Within r²SCAN+rVV10, against HSE06's band edges, Mg at an interstitial site in Ag2CdSnSe2S2 in C2, #5 is found to have a defect's donor level, below the conduction-band bottom of 0.06 eV and a defect's deepest level, from the nearer band edge of 0.06 eV.
Within r²SCAN, against HSE06's band edges, F at an interstitial site in Ca3Ga2Ge3O12 garnet is found to have a defect's donor level, below the conduction-band bottom of 3.06 eV, a defect's deepest level, from the nearer band edge of 2.06 eV and a defect's acceptor level, above the valence-band top of 2.06 eV.
Within r²SCAN+rVV10, against HSE06's band edges, P at the Se position in ordered Hg0.25Zn0.75Se in Pmn2_1, #31 is found to have a defect's donor level, below the conduction-band bottom of 1.43 eV, a defect's acceptor level, above the valence-band top of 0.26 eV and a defect's deepest level, from the nearer band edge of 0.26 eV.
Li at the Zn position in ordered Cd0.5Zn0.5S in Pna2_1, #33 was studied in r²SCAN, against HSE06's band edges, where its defect's donor level, below the conduction-band bottom equals 2.40 eV, its defect's acceptor level, above the valence-band top equals 0.28 eV and its defect's deepest level, from the nearer band edge equals 0.28 eV.
Within r²SCAN, against HSE06's band edges, Co at an interstitial site in Al2CTe in I-42d, #122 is found to have a defect's donor level, below the conduction-band bottom of 0.08 eV and a defect's deepest level, from the nearer band edge of 0.42 eV.
Within r²SCAN+rVV10, against HSE06's band edges, Y at the Ge position in Ag2HgGeTe2S2 in C2, #5 is found to have a defect's donor level, below the conduction-band bottom of 0.57 eV, a defect's acceptor level, above the valence-band top of 0.29 eV and a defect's deepest level, from the nearer band edge of 0.29 eV.
Fe at the C position in B4C in Cm, #8 was studied in r²SCAN, against HSE06's band edges, where its defect's donor level, below the conduction-band bottom equals 1.83 eV, its defect's acceptor level, above the valence-band top equals 1.97 eV and its defect's deepest level, from the nearer band edge equals 1.83 eV.
Ti on Bi's site in BiS2 in C2/m was studied in r²SCAN+rVV10, against HSE06's band edges, where its defect's donor level, below the conduction-band bottom equals 0.73 eV, its defect's acceptor level, above the valence-band top equals 1.13 eV and its defect's deepest level, from the nearer band edge equals 0.73 eV.
Within r²SCAN, against HSE06's band edges, interstitial O in Ba7SrTi8O24 in I4mm is found to have a defect's donor level, below the conduction-band bottom of 2.43 eV, a defect's acceptor level, above the valence-band top of 2.38 eV and a defect's deepest level, from the nearer band edge of 0.94 eV.
H at an interstitial site in Al4SnSb2Te in I-4, #82 was studied in r²SCAN+rVV10, against HSE06's band edges, where its defect's donor level, below the conduction-band bottom equals 0.87 eV, its defect's acceptor level, above the valence-band top equals 0.58 eV, its defect's deepest level, from the nearer band edge equals 0.58 eV and its formation energy of interstitial H⁺ at the valence-band top equals 0.78 eV.
Within a hydrogen-like model (on r²SCAN+rVV10's band mass), Cu at an interstitial site in ordered In0.75Al0.25As in P-43m, #215 (remark: a hydrogen-like estimate) is found to have a defect's donor level, below the conduction-band bottom of 0.01 eV and a defect's deepest level, from the nearer band edge of 0.01 eV.
Mo at the Si position in cubic perovskite SrSiO3 was studied in r²SCAN, against HSE06's band edges, where its defect's donor level, below the conduction-band bottom equals 2.13 eV, its defect's acceptor level, above the valence-band top equals 3.24 eV and its defect's deepest level, from the nearer band edge equals 2.13 eV.
Cl at an interstitial site in ordered Ga0.5Al1.5O3 in R-3, #148 was studied in r²SCAN, against HSE06's band edges, where its defect's donor level, below the conduction-band bottom equals 3.30 eV, its defect's acceptor level, above the valence-band top equals 3.56 eV and its defect's deepest level, from the nearer band edge equals 3.30 eV.
Within a hydrogen-like model (on r²SCAN's band mass), H at an interstitial site in Ag3NSeO3 in R3c, #161 (remark: a hydrogen-like estimate) is found to have a defect's donor level, below the conduction-band bottom of 0.08 eV and a defect's deepest level, from the nearer band edge of 0.08 eV.
Zn at the Ge position in Ba5Ge2N6 in C2/c, #15 was studied in r²SCAN, against HSE06's band edges, where its defect's donor level, below the conduction-band bottom equals 0.93 eV, its defect's acceptor level, above the valence-band top equals 1.33 eV and its defect's deepest level, from the nearer band edge equals 0.98 eV.
H at an interstitial site in CuBe2AlTe4 in Pmn2_1, #31 was studied in r²SCAN, against HSE06's band edges, where its defect's donor level, below the conduction-band bottom equals 1.68 eV, its defect's acceptor level, above the valence-band top equals 0.54 eV, its defect's deepest level, from the nearer band edge equals 0.54 eV and its formation energy of interstitial H⁺ at the valence-band top equals 1.43 eV.
Interstitial Cl in Bi12SnO20 in I23 was studied in r²SCAN, against HSE06's band edges, where its defect's donor level, below the conduction-band bottom equals 2.44 eV, its defect's acceptor level, above the valence-band top equals 1.07 eV and its defect's deepest level, from the nearer band edge equals 1.07 eV.
Within r²SCAN, against HSE06's band edges, Os on Cu's site in stannite Cu2ZnGeS4 in I-42m is found to have a defect's donor level, below the conduction-band bottom of 0.70 eV, a defect's acceptor level, above the valence-band top of 1.08 eV and a defect's deepest level, from the nearer band edge of 0.70 eV.
Within r²SCAN, against HSE06's band edges, Na at an interstitial site in ordered Ga0.25Al1.75O3 in R-3, #148 is found to have a defect's donor level, below the conduction-band bottom of 1.22 eV and a defect's deepest level, from the nearer band edge of 1.22 eV.
Within r²SCAN+rVV10, against HSE06's band edges, an Ag self-interstitial in AgMg2AlTe4 in I-42m, #121 is found to have a defect's donor level, below the conduction-band bottom of 0.55 eV, a defect's acceptor level, above the valence-band top of 2.32 eV and a defect's deepest level, from the nearer band edge of 0.55 eV.
Cu on Zn's site in MgZnO2 in P3m1 was studied in r²SCAN, against HSE06's band edges, where its defect's donor level, below the conduction-band bottom equals 2.45 eV, its defect's acceptor level, above the valence-band top equals 2.96 eV and its defect's deepest level, from the nearer band edge equals 1.08 eV.
Within r²SCAN, against HSE06's band edges, interstitial H in Cu4PSe4I in I-4 is found to have a defect's donor level, below the conduction-band bottom of 0.64 eV, a defect's acceptor level, above the valence-band top of 0.52 eV, a defect's deepest level, from the nearer band edge of 0.52 eV and a formation energy of interstitial H⁺ at the valence-band top of 1.18 eV.
Within r²SCAN, against HSE06's band edges, Fe at an interstitial site in Ag2BeSiS4 in I-4, #82 is found to have a defect's donor level, below the conduction-band bottom of 1.44 eV, a defect's acceptor level, above the valence-band top of 3.11 eV and a defect's deepest level, from the nearer band edge of 1.44 eV.
Within r²SCAN, against HSE06's band edges, H at an interstitial site in BaTa2O6 in P-31m, #162 is found to have a defect's donor level, below the conduction-band bottom of 1.87 eV, a defect's acceptor level, above the valence-band top of 4.07 eV, a defect's deepest level, from the nearer band edge of 1.87 eV and a formation energy of interstitial H⁺ at the valence-band top, from H2 gas of -2.33 eV.
Within r²SCAN, against HSE06's band edges, Co at the Sn position in TiSn7O16 in Immm, #71 is found to have a defect's donor level, below the conduction-band bottom of 2.63 eV, a defect's acceptor level, above the valence-band top of 1.92 eV and a defect's deepest level, from the nearer band edge of 1.47 eV.
Ru at the vanadium position in V2O5 in Pnma, #62 was studied in r²SCAN+rVV10, against HSE06's band edges, where its defect's donor level, below the conduction-band bottom equals 1.48 eV and its defect's deepest level, from the nearer band edge equals 1.48 eV.